DFT results

Calculations on LaTa2Sn2 (I4/mmm, #139) with DFT-LDA (remark: doubtful: it includes the strain energy of another functional's geometry) yield a ΔEf of -0.25 eV atom⁻¹.

Calculations on FeCo14Ga (Cmmm) with r2SCAN meta-GGA yield a ΔEf of -0.05 eV atom⁻¹.

Calculations on Cu4ZnFeGe2S8 (Amm2, #38) with r2SCAN meta-GGA yield a ΔEf of -0.52 eV atom⁻¹.

With r2SCAN meta-GGA, we obtain for Li2Zr2Ni2GaAl (P-4m2, #115) a ΔEf of -0.54 eV atom⁻¹.

With r2SCAN meta-GGA, we obtain for EuRhF6 (Fm-3m, #225) a ΔEf of -2.83 eV atom⁻¹.

With r2SCAN+U, we obtain for Cu2AuF6 (C2/c, #15) a ΔEf of -1.48 eV atom⁻¹.

With r2SCAN+rVV10, we obtain for Pt2NiRu5 (I4/mmm, #139) a ΔEf of 0.13 eV atom⁻¹.

With MACE-MPA-0+D3(BJ) (machine-learned potential), we obtain for Hg2SnGeAsP3 (P1, #1) a ΔEf of 0.06 eV atom⁻¹.

With r2SCAN meta-GGA, we obtain for SrSnNbN3 (Pcca, #54) a ΔEf of -0.88 eV atom⁻¹.

With MS-B86bl, we obtain for In2NbBr6 (C2/m) (remark: doubtful: it includes the strain energy of another functional's geometry) a ΔEf of -0.69 eV atom⁻¹.

Calculations on SrIr2SnSb (P4/nmm) with r2SCAN meta-GGA yield a ΔEf of -0.57 eV atom⁻¹.

Calculations on Os2N (P63/mmc, #194) with r2SCAN+rVV10 yield a ΔEf of 0.70 eV atom⁻¹.

With r2SCAN+U, we obtain for iron(III) oxide (Fe2O3) (C2/m, #12) a ΔEf of -1.60 eV atom⁻¹. As measured, Fe2O3 (R-3c) has a formation enthalpy of -825.5 kJ/mol (298 K).

Calculations on Ga5Al3P5As3 (Pm, #6) with PET-OMat-S (machine-learned potential) yield a ΔEf of -0.27 eV atom⁻¹.

Calculations on Cs2ZnF4 (I4/mmm, #139) with DFT (PBEsol) yield a ΔEf of -2.61 eV atom⁻¹.

Calculations on Sr2Mg3S5 (C2/m, #12) with r2SCAN meta-GGA yield a ΔEf of -1.94 eV atom⁻¹.

With r2SCAN meta-GGA, we obtain for Y2RuGe (Amm2, #38) a ΔEf of -0.67 eV atom⁻¹.

Calculations on PdIrGeSi (P4mm) with SG4 yield a ΔEf of -0.36 eV atom⁻¹.

With r2SCAN+rVV10, we obtain for Tl10Hg3Cl16 (I4/m, #87) a ΔEf of -1.11 eV atom⁻¹.

Calculations on Nd6Mg23C (Fm-3m, #225) with r2SCAN meta-GGA yield a ΔEf of -0.13 eV atom⁻¹.

Calculations on YSbS (P4/nmm, #129) with r2SCAN meta-GGA yield a ΔEf of -1.60 eV atom⁻¹.

Calculations on Cu2MnS3 (Fdd2, #43) with r2SCAN meta-GGA yield a ΔEf of -0.56 eV atom⁻¹.

Calculations on AgAuAl2S4 (P2221) with DFT-LDA (remark: doubtful: it includes the strain energy of another functional's geometry) yield a ΔEf of -0.82 eV atom⁻¹.

Calculations on CoCu2GeAs3 (C2/m, #12) with r2SCAN+rVV10 yield a ΔEf of -0.07 eV atom⁻¹.